Simulation summary

r²SCAN+U run on FeZrCl6 (P312) finished: cell volume V (8 atoms) = 216.7 Å³
r²SCAN+rVV10 run on Cd3ZnTe4 (I-42m) finished: cell volume V (16 atoms) = 525.6 Å³
r2SCAN meta-GGA run on BaMn3As3 (P6_3/m) finished: cell volume V (Z = 2) = 309.7 Å³
HSEsol run on Ag16BiAl7B8Se32 (P-4) finished: cell volume V = 1380 Å³, number of atoms in the cell = 64
r2SCAN meta-GGA run on Ga5AlN6 (P31m) finished: cell volume V = 134.5 Å³, number of atoms in the cell = 12
r2SCAN meta-GGA run on Rh3SnB (Pm-3m) finished: cell volume V = 69.55 Å³, number of formula units Z = 1, volume per atom = 13.91 Å³
r2SCAN meta-GGA run on WAl4 (Cm) finished: cell volume V (Z = 6) = 475.2 Å³
r2SCAN meta-GGA run on CoAlGe (P2_1/m) finished: cell volume V = 86.34 Å³, number of formula units Z = 2
HSEsol run on Sr7MgTi12O32 (Cm) finished: cell volume V (Z = 2) = 1319 Å³
r2SCAN meta-GGA run on CaLa2Ga3 (P4/mmm) finished: cell volume V = 156.1 Å³, number of atoms in the cell = 6, volume per atom = 26.02 Å³
rev-vdW-DF2 run on TiPbCSn (P3m1) finished: cell volume V (8 atoms) = 167.1 Å³, volume per atom = 20.89 Å³
HSE03 run on NbRh3Ga2 (P4/mmm) finished: cell volume V (Z = 1) = 84.74 Å³